| crystal | space group | functional | remark | result |
|---|---|---|---|---|
| Na2PbCl6 | P-3m1 | HISS+SOC | - | unit cell volume (9 atoms) 299.5 Å³ |
| triclinic AlInGa4P4Sb2 | P1 | r2SCAN+SOC | - | unit cell volume 285.0 Å³; number of formula units Z 1 |
| hexagonal BaSrNH | P6_3mc | DFT (PBEsol) | - | unit cell volume 172.3 Å³; number of formula units Z 2 |
| monoclinic ordered Si0.5Ge0.5 | Cm | DFT (PBE) | - | unit cell volume 530.2 Å³; number of atoms in the cell 24 |
| tetragonal AgGeSeF | P4/nmm | N12 | - | unit cell volume 136.0 Å³; number of atoms in the cell 8; volume per atom 17.00 Å³ |
| rhombohedral sodium gold antimonide (Na5AuSb2) | R-3m | MACE-MPA-0 (machine-learned potential) | - | unit cell volume (hexagonal axes, Z = 3) 663.1 Å³; volume per atom 27.63 Å³ |
| Cr2SnTe5 | P21/m | r2SCAN+rVV10 | - | unit cell volume (16 atoms) 463.5 Å³ |
| orthorhombic Si2GeO6 | C222 | DFT (r2SCAN) | - | unit cell volume (18 atoms) 261.4 Å³; volume per atom 14.52 Å³ |
| ZnGeS2 | R-3m | DFT (PBEsol) | - | unit cell volume (hexagonal axes, 12 atoms) 208.9 Å³; volume per atom 17.41 Å³ |
| orthorhombic yttrium platinum phosphide (Y2PtP) | Amm2 | DFT (PBEsol) | - | unit cell volume 167.3 Å³; number of formula units Z 2; volume per atom 20.92 Å³ |
| hexagonal molybdenum tantalum sulfide (Mo3TaS8) | P-6m2 | rev-vdW-DF2 | - | unit cell volume 218.0 Å³; number of formula units Z 1; volume per atom 18.17 Å³ |
| Heusler Pd2ZrIn | - | HSEsol | - | unit cell volume 276.6 Å³; number of atoms in the cell 16 |
| tetragonal scandium molybdenum oxide (Sc2MoO6) | I-42m | hybrid DFT (HSE06) | - | unit cell volume (18 atoms) 217.5 Å³ |
| rhombohedral LaScPd2Bi2 intermetallic | R3m | DFT (r2SCAN) | - | unit cell volume (hexagonal axes) 452.9 Å³; number of formula units Z 3 |
| monoclinic zirconium tungsten oxide (Zr2WO7) | C2/m | r2SCAN+rVV10 | - | unit cell volume (60 atoms) 861.6 Å³; volume per atom 14.36 Å³ |
| tetragonal indium aluminum antimonide (InAlSb2) | P-4m2 | DFT (PBEsol) | - | unit cell volume 127.0 Å³; number of formula units Z 1 |
| trigonal manganese iodide (MnI2) | P-3m1 | revPBE+D3 | D3 may have made this false | unit cell volume (Z = 1) 93.51 Å³ |
| tetragonal lead tin sulfide (PbSnS2) | P4/nmm | DFT (PBEsol) | - | unit cell volume 197.1 Å³; number of formula units Z 2 |
| monoclinic Ba3O2Cl | C2/m | DFT (r2SCAN) | - | unit cell volume (24 atoms) 781.2 Å³ |
| hexagonal lutetium iron carbide (Lu3Fe13C2) | P6/mmm | DFT (PBE) | - | unit cell volume (18 atoms) 230.8 Å³ |
| hexagonal Hf4ZnO2S | P-6m2 | MACE-MPA-0 (machine-learned potential) | - | unit cell volume 120.6 Å³; number of formula units Z 1; volume per atom 15.08 Å³ |
| MgSnO3 | R3c | HSEsol | - | unit cell volume (hexagonal axes) 325.5 Å³; number of formula units Z 6 |
| tetragonal cesium titanium phosphide (CsTi2P2) | I4/mmm | MACE-MPA-0 (machine-learned potential) | - | unit cell volume (10 atoms) 259.7 Å³; volume per atom 25.97 Å³ |
| hexagonal Ti4Al3 intermetallic | P6/mmm | DFT (r2SCAN) | - | unit cell volume (7 atoms) 113.1 Å³ |